Calculations on negative charge carriers (e⁻) in CdCaGe (P-62m, no. 189) with HSE06 + spin-orbit coupling yield a maximum S²σ/τ at 300 K of 37 ×10¹⁰ W/(m K² s), a maximum S²σ/τ at 600 K of 71 ×10¹⁰ W/(m K² s) and a maximum S²σ/τ at 900 K of 93 ×10¹⁰ W/(m K² s).

With r2SCAN, we obtain for TaWO5 (C2/c) a volume of 12 Å³/atom.

With r2SCAN + spin-orbit coupling, we obtain for holes in Sr2Ca2Bi2O (I4/mmm) (remark: The undoped crystal's own electrons and holes change the coefficient by 10 μV/K or more up to 10¹⁸ per cm³ at 900 K, and the second set's often at heavier doping and lower temperature too. Those values hang on the gap, and on giving electrons and holes the same relaxation time. r2SCAN usually makes a gap too narrow. HSE06 gives these bands a gap of 0.75 eV) a maximum S²σ/τ at 300 K of 5.0 ×10¹⁰ W/(m K² s), a maximum S²σ/τ at 600 K of 13 ×10¹⁰ W/(m K² s) and a maximum S²σ/τ at 900 K of 20 ×10¹⁰ W/(m K² s).

With HSE06+BSE, we obtain for Zr2SiGeO8 (I-4m2, no. 119) a ground-state direct-exciton binding energy of 0.989 eV, an optical gap (lowest bright exciton) of 5.751 eV, a strong-absorption onset (α = 10 μm⁻¹) of 5.643 eV, a reflectance at 589 nm of 11.33 % and a n(589 nm) of 2.015.

With r2SCAN, we obtain for CuY3GeSe7 (P6_3, no. 173) (calculated at 600 K) a 100 × F_cubic/F_harmonic at classical thermal displacements of 25, a four-phonon share of heat-carrying phonon scattering in per cent of 15 and a tunnelling contribution as a percentage of thermal conductivity of 37.

Calculations on CoScO3 (Pnma) with r2SCAN+U yield a single-crystal elastic constant C11 of 468 GPa, a single-crystal elastic constant C12 of 161 GPa, a single-crystal elastic constant C13 of 194 GPa, a single-crystal elastic constant C22 of 364 GPa, a single-crystal elastic constant C23 of 127 GPa and a single-crystal elastic constant C33 of 373 GPa.

Calculations on calcium replacing sodium (CaNa) in WNiLaNaO6 (P2_1/m, no. 11) (substituted fraction x = 1/4) with HSE06 yield a computed maximum bandgap in the neighbourhood of the Fermi energy of 3.014 eV, a computed E_LUMO − E_HOMO of 1.063 eV, a total spin moment per cell of 7 μ_B and a highest spin moment of any atom of 1.752 μ_B.

With r2SCAN, we obtain for Sc2Pd2O7 (Fd-3m, no. 227) (calculated at 600 K) a median free path ℓ of the phonons that carry heat of 54 nm, a median phonon group velocity (heat-carrying modes) of 4.3 km/s and a median lifetime of the phonons responsible for heat conduction of 8.7 ps.